Calculated properties

When orthorhombic VBaKO4 (Pnma) is calculated with r2SCAN (remark: has imaginary modes), the highest polar LO phonon frequency is 910 cm⁻¹.
When orthorhombic VNa3Se4 (Pna2_1) is calculated with HSE06, the calculated direct band gap is 1.87 eV.
We ran r²SCAN+rVV10 on tetragonal NbCs2SCl5 (I4mm) and found that its hole effective mass mh* in the (001) plane is 4.2 mₑ and its hole effective mass along the c axis is 1.5 mₑ.
When rhombohedral LaSbO3 (R3m) is calculated with PET-OMAD-S (machine-learned potential), the lowest optical phonon frequency at Γ (imaginary shown as negative) is 87.68 cm⁻¹.
We ran rVV10 on Hf2Te3Se (Cm) and found that its formation energy per atom is -0.9 eV per atom.
When monoclinic Cd3CaF4Cl4 (Pm) is calculated with rVV10, the Voigt–Reuss–Hill shear modulus is 13.03 GPa, the isotropic Young's modulus in the Voigt–Reuss–Hill (VRH) scheme is 34.27 GPa, the highest Γ-point phonon frequency of the simulation cell is 352.7 cm⁻¹, the CdFCl–CaFCl mixing energy (R-3m endmembers as reference) is -3.826 meV per atom and the Hill-averaged Poisson ratio is 0.315.
When electrons in elpasolite cesium lithium yttrium chloride is calculated with HSE06 with spin–orbit coupling, the (S²σ/τ)_max at room temperature is 15 ×10¹⁰ W/(m K² s), the (S²σ/τ)_max at T = 600 K is 33 ×10¹⁰ W/(m K² s) and the (S²σ/τ)_max at T = 900 K is 41 ×10¹⁰ W/(m K² s).
We ran r2SCAN on tetragonal cobalt distannide (I4/mcm) and found that its mean Co Bader volume is 13.7 Å³ and its mean Sn Bader volume is 20.4 Å³.
When triclinic Fe2GeO5 (1-10) (P-1) is calculated with r2SCAN, the γ_surf is 1.0 J m-2.
We ran PBEsol on Cd5SSe3Te (R3m) (at 4 GPa) and found that its lowest optical phonon frequency at Γ (imaginary shown as negative) is 14.83 cm⁻¹.
When cubic Ga2RhCr (Fm-3m) is calculated with r²SCAN with spin–orbit coupling, the spin-only magnetisation is 0.71 T.
We ran r²SCAN shifted to the HSE06 gap with spin–orbit coupling on monoclinic ZnTl2Br4 (P2_1/m) and found that its RI (long-wavelength limit) is 2.10, its high-frequency dielectric constant is 4.41, its real part of the complex refractive index at 589 nm is 2.19, its birefringence in the long-wavelength limit is 0.102, its double refraction for 589 nm light is 0.121 and its reciprocal dispersive power is 17.
We ran HSE06 on Al on the Zn site (site 1 of 2) in orthorhombic Zn3Ca2 (Immm) (dopant: Al, 8.33%) and found that its electronic density of states near the Fermi level (within about 0.4 eV) is 0.419 states/eV per atom.
We ran r²SCAN+rVV10 on orthorhombic Ca3SbP (Pmmn) and found that its F_vib(50 K) is 29 meV per atom, its F_vib(100 K) is 25 meV per atom, its F_vib(200 K) is 5 meV per atom, its F_vib(298 K) is -26 meV per atom, its F_vib(600 K) is -164 meV per atom and its F_vib(1000 K) is -407 meV per atom.
We ran r2SCAN on Mg2SnGeP4 (I-4) (remark: signs depend on the cell's orientation) and found that its SHG coefficient d14 is 58.8 pm/V and its SHG coefficient d31 is -8.02 pm/V.
We ran r²SCAN+rVV10 on tetragonal LaSbS (P4/nmm) and found that its CIE 1976 lightness is 67, its CIE 1976 a* coordinate is -1, its CIE b* is 9 and its chroma C* is 9.
We ran r²SCAN+rVV10 on amorphous Si–C–N–H (26 at.% Si, 45 at.% C, 7 at.% N and 22 at.% H, ρ = 2.226 g/cm³) (remark: a learned potential made the glass) and found that its system pressure is -0.9 GPa.
When rhombohedral BiY5P4 (R-3m) is calculated with r2SCAN, the real dielectric function ε1(633 nm) is 8.2 and the imaginary part of the relative permittivity at 633 nm is 9.7.
When a Ti-on-Mg antisite in pseudobrookite-type magnesium dititanate is calculated with r²SCAN with HSE06 band edges (remark: further charges may be stable), the (+/2+) double donor level above the valence band is 3.73 eV and the (+/2+) double donor level below the conduction band is 0.75 eV.
We ran r2SCAN on BaSrH2N2 (Amm2) and found that its average high-frequency dielectric constant is 4.157 and its long-wavelength index of refraction (isotropic average) is 2.039.
We ran r²SCAN+rVV10 on Fm-3m PbS(111) on R-3m Bi2Te2Se(0001) and found that its work of separation W_sep is 0.31 J m-2 and its minimum interfacial distance is 3.51 angstrom.
We ran r2SCAN on La3Cu4 (Cmcm) and found that its DOS at the Fermi level is 0.82 per eV per atom.
We ran HSE06 on a vacancy on the Se sublattice in MgY2Se4 spinel (remark: further charges may be stable) and found that its (+/2+) double donor level above the valence band is 1.96 eV, its (+/2+) double donor level below the conduction band is 0.21 eV, its (0/+) donor level above the valence band is 2.10 eV and its (0/+) donor level below the conduction band is 0.06 eV.
We ran r2SCAN on orthorhombic PrBS3 (Pna2_1) and found that its formation energy per atom is -1.5 eV per atom.
When Na3Mn2InS6 (P-1) is calculated with r2SCAN, the energy above the convex hull is 27 meV per atom, the cohesive energy per atom is 3.59 eV per atom and the ρ_calc is 3.44 g/cc.
We ran r2SCAN on hexagonal AlHfCu2 (P6_3/mmc) and found that its calculated Eg is 0.0 eV.
When orthorhombic SnIn5La6 (Immm) is calculated with r2SCAN, the ρλ along the worst axis is 42.2 ×10⁻¹⁶ Ω m².
We ran r²SCAN with spin–orbit coupling on Hf3Pt4Bi2Sb2 (I-42m) (remark: The undoped crystal's own electrons and holes change the coefficient by 10 μV/K or more up to 10¹⁸ per cm³ at 600 K and up to 10¹⁹ at 900 K, and the second set's often at heavier doping and lower temperature too. Those values, of which some even have their sign reversed, hang on the gap, and on giving electrons and holes the same relaxation time. HSE06 gives these bands a gap of 0.71 eV) and found that its intrinsic Seebeck coefficient at room temperature with DOS scattering is -738 μV/K, its intrinsic Seebeck coefficient at 600 K with DOS scattering is -421 μV/K and its intrinsic Seebeck coefficient at 900 K with DOS scattering is -292 μV/K.
When orthorhombic InNi2Sc2 (Cmmm) is calculated with r2SCAN, the imaginary part of the dielectric constant due to interband transitions at 0.5 eV is 56, the imaginary part of the dielectric constant due to interband transitions at 0.75 eV is 38, the imaginary part of the dielectric constant due to interband transitions at 1 eV is 29, the imaginary part of the dielectric constant due to interband transitions at 1.25 eV is 24, the imaginary part of the dielectric constant due to interband transitions at 1.5 eV is 23 and the imaginary part of the dielectric constant due to interband transitions at 2 eV is 14.
When Nb substituting for Ti (site 1 of 5) in TiAl (P3m1) (1 in 20) is calculated with rev-vdW-DF2 (remark: doubtful: it includes the strain energy of another functional's geometry), the energy of substitution is 0.3 eV.
We ran rVV10 on BiSb3S6 (Cm) (at 0.5 GPa) and found that its mean atomic volume is 26 Å³ per atom.
When rhombohedral UTl2RbCl6 (R3) is calculated with r²SCAN+U, the separation of the two highest valence bands in the VBM spin channel is 0.00 eV and the separation of the valence-band edges of the two spin channels is 2.56 eV.